DFT results

compound & symmetry & functional & result \\
\hline
rubidium silver cadmium bromide (RbAgCdBr$_{4}$) & P2$_{1}$/m, no. 11 & HSE06 & calculated smallest valence-to-conduction band separation at the same k-point 3.56 eV; calculated band gap with SOC 3.50 eV \\
Na2LiTaS4 & P-42m & HSE06 & calculated smallest valence-to-conduction band separation at the same k-point 4.32 eV; calculated band gap with SOC 4.15 eV; calculated lowest direct bandgap including spin-orbit interaction 4.30 eV \\
AgGaO$_{5}$S & C2/c, no. 15 & HSE06 & calculated smallest valence-to-conduction band separation at the same k-point 4.05 eV; calculated band gap with SOC 3.88 eV \\
spinel MnO$_{4}$V$_{2}$ & - & r2SCAN+D4 & calculated smallest valence-to-conduction band separation at the same k-point 0.53 eV \\
potassium sodium lithium phosphide (KNaLiP$_{7}$) & Pbca, no. 61 & HSE06 & calculated smallest valence-to-conduction band separation at the same k-point 3.09 eV \\
Ba$_{9}$F$_{2}$Hf$_{6}$O$_{23}$Sc$_{2}$ & I4/mmm, no. 139 & HSE06 & calculated smallest valence-to-conduction band separation at the same k-point 5.36 eV \\
potassium fluoride (KF$_{3}$) & P2$_{1}$2$_{1}$2$_{1}$, no. 19 & HSE06 & calculated smallest valence-to-conduction band separation at the same k-point 4.36 eV; calculated band gap with SOC 4.36 eV \\
KNaCrO4 & P3m1 & r²SCAN & calculated smallest valence-to-conduction band separation at the same k-point 3.32 eV \\